Sc2Zr3Sb3 [P63/mcm]; DFT (r2SCAN); n(Sb 5p) per atom summed over filled states 3.7; centre of gravity of the occupied Sb 5p states with respect to the Fermi energy -3.87 eV
La₃Au₃Zn₈ [Immm, orthorhombic]; DFT (r2SCAN); n(La 5d) per atom summed over filled states 2.9; centre of gravity of the occupied La 5d states with respect to the Fermi energy -2.39 eV; n(La 4f) per atom summed over filled states 0.2; centre of gravity of the occupied La 4f states with respect to the Fermi energy -1.73 eV; n(Au 5d) per atom summed over filled states 9.7; centre of gravity of the occupied Au 5d states with respect to the Fermi energy -4.89 eV
Sr₂(CN₂)BrCl [Cm, monoclinic]; DFT (r2SCAN); n(C 2p) per atom summed over filled states 1.9; mean energy of the filled carbon 2p states measured from the valence band edge -4.21 eV; n(N 2p) per atom summed over filled states 4.1; mean energy of the filled nitrogen 2p states measured from the valence band edge -2.38 eV; n(Br 4p) per atom summed over filled states 5.7; mean energy of the filled bromine 4p states measured from the valence band edge -1.98 eV
C12H9BrN2O2S [P-1]; r2SCAN+rVV10; n(N 2p) per atom summed over filled states 3.7; mean energy of the filled nitrogen 2p states measured from the valence band edge -6.37 eV; n(S 3p) per atom summed over filled states 1.4; mean energy of the filled sulfur 3p states measured from the valence band edge -8.59 eV; n(Br 4p) per atom summed over filled states 5.0; mean energy of the filled bromine 4p states measured from the valence band edge -3.24 eV
Rb₂CdNp₃S₈ [Cm, monoclinic]; r2SCAN+rVV10; n(Rb 4p) per atom summed over filled states 6.0; mean energy of the filled rubidium 4p states measured from the valence band edge -10.55 eV; n(Cd 4d) per atom summed over filled states 10; mean energy of the filled cadmium 4d states measured from the valence band edge -7.93 eV; n(Np 6d) per atom summed over filled states 2.3; n(Np 5f) per atom summed over filled states 3.9
GdLu₃S₆ [P2₁/m, monoclinic]; DFT (r2SCAN); n(S 3p) per atom summed over filled states 4.7; mean energy of the filled sulfur 3p states measured from the valence band edge -2.40 eV
SrPdAgSb2 [I-4m2]; r2SCAN+rVV10; n(Sb 5p) per atom summed over filled states 3.9; centre of gravity of the occupied Sb 5p states with respect to the Fermi energy -3.41 eV
PrCuO2 [R-3m]; DFT (r2SCAN); n(Pr 5d) per atom summed over filled states 1.2; mean energy of the filled praseodymium 5d states measured from the valence band edge -3.39 eV; n(Cu 3d) per atom summed over filled states 9.5; mean energy of the filled copper 3d states measured from the valence band edge -1.07 eV; n(O 2p) per atom summed over filled states 5.0; mean energy of the filled oxygen 2p states measured from the valence band edge -3.29 eV
Ni₃Pt₄Sb [I4/mmm, tetragonal]; DFT (r2SCAN); n(Sb 5p) per atom summed over filled states 3.3; centre of gravity of the occupied Sb 5p states with respect to the Fermi energy -5.71 eV
Cs₂PtTe₂ [Immm, orthorhombic]; r2SCAN+rVV10; n(Te 5p) per atom summed over filled states 4.7; mean energy of the filled tellurium 5p states measured from the valence band edge -2.31 eV
ScRh₃As₂ [C2/m, monoclinic]; DFT (r2SCAN); n(As 4p) per atom summed over filled states 3.5; centre of gravity of the occupied As 4p states with respect to the Fermi energy -4.94 eV
Hf₄In₂CP [P3̄m1, trigonal]; DFT (r2SCAN); n(C 2p) per atom summed over filled states 3.3; centre of gravity of the occupied C 2p states with respect to the Fermi energy -3.49 eV; n(P 3p) per atom summed over filled states 3.6; centre of gravity of the occupied P 3p states with respect to the Fermi energy -4.53 eV
C₁₃H₁₅F₃N₂OS [P2₁, monoclinic]; r2SCAN+rVV10; n(N 2p) per atom summed over filled states 3.6; mean energy of the filled nitrogen 2p states measured from the valence band edge -4.12 eV; n(S 3p) per atom summed over filled states 2.7; mean energy of the filled sulfur 3p states measured from the valence band edge -4.64 eV; n(F 2p) per atom summed over filled states 5.0; mean energy of the filled fluorine 2p states measured from the valence band edge -6.37 eV
Ni₃TiTe₄ [P4̄3m, cubic]; DFT (r2SCAN); n(Te 5p) per atom summed over filled states 4.3; centre of gravity of the occupied Te 5p states with respect to the Fermi energy -3.37 eV
Cs₂RbAl₃F₁₂ [R3̄m, rhombohedral]; DFT (r2SCAN); n(F 2p) per atom summed over filled states 5.7; mean energy of the filled fluorine 2p states measured from the valence band edge -1.69 eV
ZrMnSb₂ [P3̄m1, trigonal]; DFT (r2SCAN); n(Sb 5p) per atom summed over filled states 3.8; centre of gravity of the occupied Sb 5p states with respect to the Fermi energy -3.01 eV
C₅HBrClN₃S [P2₁/c, monoclinic]; r2SCAN+rVV10; n(C 2p) per atom summed over filled states 2.5; mean energy of the filled carbon 2p states measured from the valence band edge -5.58 eV; n(H 1s) per atom summed over filled states 0.7; mean energy of the filled hydrogen 1s states measured from the valence band edge -5.84 eV; n(N 2p) per atom summed over filled states 3.6; mean energy of the filled nitrogen 2p states measured from the valence band edge -3.87 eV
K₂La₂SnS₆ [C2/m, monoclinic]; r2SCAN+rVV10; n(K 3p) per atom summed over filled states 6.0; mean energy of the filled potassium 3p states measured from the valence band edge -12.59 eV; n(La 5d) per atom summed over filled states 1.7; n(La 4f) per atom summed over filled states 0.2; mean energy of the filled lanthanum 4f states measured from the valence band edge -0.62 eV; n(Sn 5s) per atom summed over filled states 1.2
BaTi(PO4)2 [C2/m]; DFT (r2SCAN); n(O 2p) per atom summed over filled states 5.0; mean energy of the filled oxygen 2p states measured from the valence band edge -2.66 eV
Ta₂Pd [P4/nmm, tetragonal]; DFT (r2SCAN); n(Ta 5d) per atom summed over filled states 4.0; centre of gravity of the occupied Ta 5d states with respect to the Fermi energy -2.12 eV; n(Pd 4d) per atom summed over filled states 9.2; centre of gravity of the occupied Pd 4d states with respect to the Fermi energy -3.67 eV
C₂₂H₂₂N₄ [P1̄, triclinic]; r2SCAN+rVV10; n(C 2p) per atom summed over filled states 2.8; mean energy of the filled carbon 2p states measured from the valence band edge -4.53 eV; n(H 1s) per atom summed over filled states 0.7; mean energy of the filled hydrogen 1s states measured from the valence band edge -5.16 eV; n(N 2p) per atom summed over filled states 3.6; mean energy of the filled nitrogen 2p states measured from the valence band edge -2.86 eV
Ti₄Nb₄Ir [I4/mmm, tetragonal]; DFT (r2SCAN); n(Ti 3d) per atom summed over filled states 2.8; centre of gravity of the occupied Ti 3d states with respect to the Fermi energy -1.42 eV; n(Nb 4d) per atom summed over filled states 4.4; centre of gravity of the occupied Nb 4d states with respect to the Fermi energy -1.65 eV; n(Ir 5d) per atom summed over filled states 8.0; centre of gravity of the occupied Ir 5d states with respect to the Fermi energy -3.39 eV
C11H16ClNO3 [P-1]; r2SCAN+rVV10; n(N 2p) per atom summed over filled states 3.3; mean energy of the filled nitrogen 2p states measured from the valence band edge -7.06 eV; n(Cl 3p) per atom summed over filled states 5.7; mean energy of the filled chlorine 3p states measured from the valence band edge -1.49 eV
C₄H₂N₂NiO₅S [P2₁, monoclinic]; r2SCAN+rVV10; n(Ni 3d) per atom summed over filled states 8.2; mean energy of the filled nickel 3d states measured from the valence band edge -1.32 eV; n(C 2p) per atom summed over filled states 2.2; mean energy of the filled carbon 2p states measured from the valence band edge -6.59 eV; n(O 2p) per atom summed over filled states 4.8; mean energy of the filled oxygen 2p states measured from the valence band edge -3.82 eV
C₄H₁₄N₂O₁₀Te₂V₂ [P1̄, triclinic]; r2SCAN+U+rVV10; n(Te 5p) per atom summed over filled states 1.8; mean energy of the filled tellurium 5p states measured from the valence band edge -4.24 eV
InGa₃O₆ [P1̄, triclinic]; DFT (r2SCAN); n(In 5s) per atom summed over filled states 0.5; mean energy of the filled indium 5s states measured from the valence band edge -4.69 eV; n(In 5p) per atom summed over filled states 0.7; mean energy of the filled indium 5p states measured from the valence band edge -2.94 eV; n(Ga 4s) per atom summed over filled states 0.5; mean energy of the filled gallium 4s states measured from the valence band edge -5.50 eV
NaRa₃PdO₆ [R3̄c, rhombohedral]; DFT (r2SCAN); n(Pd 4d) per atom summed over filled states 7.8; centre of gravity of the occupied Pd 4d states with respect to the Fermi energy -3.95 eV; n(O 2p) per atom summed over filled states 5.2; centre of gravity of the occupied O 2p states with respect to the Fermi energy -1.65 eV
Ba₃CaMg₄ [P4/mmm, tetragonal]; DFT (r2SCAN); n(Ba 5p) per atom summed over filled states 6.0; centre of gravity of the occupied Ba 5p states with respect to the Fermi energy -14.24 eV
Na₂PbMgF₆ [R3, rhombohedral]; DFT (r2SCAN); n(Pb 6s) per atom summed over filled states 1.9; mean energy of the filled lead 6s states measured from the valence band edge -4.38 eV; n(Pb 6p) per atom summed over filled states 0.7; mean energy of the filled lead 6p states measured from the valence band edge -3.20 eV; n(F 2p) per atom summed over filled states 5.8; mean energy of the filled fluorine 2p states measured from the valence band edge -2.42 eV
Zr3Ir2PdZn2Al [Amm2]; DFT (r2SCAN); n(Zn 3d) per atom summed over filled states 9.9; centre of gravity of the occupied Zn 3d states with respect to the Fermi energy -7.23 eV; n(Al 3p) per atom summed over filled states 2.3; centre of gravity of the occupied Al 3p states with respect to the Fermi energy -3.16 eV
C₁₄H₈N₂S₂ [P2₁/c, monoclinic]; r2SCAN+rVV10; n(S 3p) per atom summed over filled states 3.8; mean energy of the filled sulfur 3p states measured from the valence band edge -3.58 eV
Ta₅V₅Ge₆ [Amm2, orthorhombic]; DFT (r2SCAN); n(Ge 4p) per atom summed over filled states 3.0; centre of gravity of the occupied Ge 4p states with respect to the Fermi energy -4.04 eV